First-principles data

Crystal & Symmetry & Method & Result \\
\hline
Mg$_{2}$AgAuIn$_{2}$Te$_{6}$ & P1, No. 1 & MACE-MPA-0+D3(BJ) (machine-learned potential) & bulk modulus B 43 GPa \\
La$_{2}$AgGaTe$_{5}$ & Cmc2$_{1}$, No. 36 & r2SCAN+rVV10 & Ag 4d PDOS per atom integrated over occupied states 9.9; VBM-referenced center of mass of the occupied Ag 4d partial DOS -3.63 eV; La 5d PDOS per atom integrated over occupied states 1.9; La 4f PDOS per atom integrated over occupied states 0.2; VBM-referenced center of mass of the occupied La 4f partial DOS -1.36 eV; Ga 4s PDOS per atom integrated over occupied states 1.2 \\